Simulation summary

compound, symmetry, functional, result
Cs₂GaReO₆, "P1̄, #2", DFT-r2SCAN, unit-cell volume 430.8 Å³; number of formula units Z 2
ordered AuTlI₁.₅Br₂.₅, "P1, #1", r2SCAN+rVV10, unit-cell volume (12 atoms) 416.7 Å³; volume per atom 34.73 Å³